Na3BaSr2Sb2As in Amm2, 121Sb Mössbauer spectrum
functional: r2SCAN+rVV10
δIS (Sb, rel. to InSb): 1.42 mm/s
nuclear quadrupole coupling constant of antimony: 1.46 mm/s
Vzz(Sb): -3.33 ×10²¹ V/m²
η of the EFG at Sb: 0.93

Ti2Pt9Sb in P4/mmm, 121Sb Mössbauer spectrum
functional: r2SCAN
δIS (Sb, rel. to InSb): 0.92 mm/s
nuclear quadrupole coupling constant of antimony: -1.54 mm/s
Vzz(Sb): 3.51 ×10²¹ V/m²
η of the EFG at Sb: 0.00